| formula | symmetry | system | functional | result | experiment |
|---|---|---|---|---|---|
| rock-salt TiC | Fm-3m | -0.8% biaxial strain in the (001) plane | MEAM (force field) | E_strain 2.581 meV per atom; direction-averaged in-plane stress σ_ip (positive for tension) -4.870 GPa | - |
| GaSb–GaAs alloy (20% GaAs) doped with Zn to 10^19.2 cm⁻³ and grown at 680 °C at anion share 0.42 | - | - | HSE (33% exact exchange) defect energies in mass action | log₁₀ of the hole density in cm⁻³ 19.20; log10 of the compensating charge density in cm⁻³ 12.95; supersaturation Δμ -0.534 eV | - |
| KAcO₂ (potassium actinium oxide) | No. 166 | - | HSE06 hybrid DFT | net spin moment 0.0 μB/atom | - |
| intermetallic Ta₃Ni | No. 221 | - | EAM (force field) | lowest optical phonon frequency at Γ (imaginary shown as negative) 115.8 1/cm | - |
| SnBr₂ (tin bromide) | No. 52 | - | r2SCAN+rVV10 | calculated density 4.62 g/cm^3; energy relative to the most stable decomposition products 86 meV per atom; cohesive energy E_c 2.89 eV/atom | SnBr2 (Pnma): density = 4.92 g/cm³, cohesive energy = 2.71 eV per atom (heats of formation) |
| Mn₂FeSb (manganese iron antimonide) | No. 63 | - | r2SCAN meta-GGA | calculated density 7.70 g/cm^3; cohesive energy E_c 3.41 eV/atom; density of states at the Fermi level 0.64 per eV per atom | - |
| Se | No. 221 | - | r2SCAN+D3 | calculated density 5.98 g/cm^3; energy relative to the most stable decomposition products 220 meV per atom; density of states at the Fermi level 0.48 per eV per atom | Se (hexagonal (metallic), P3121): density = 4.79 g/cm³ |
| V3Ge | Pm-3n | on the lattice of V3Sn | LAK | density of states within about 0.2 eV of the Fermi energy 1.196 states/eV per atom | - |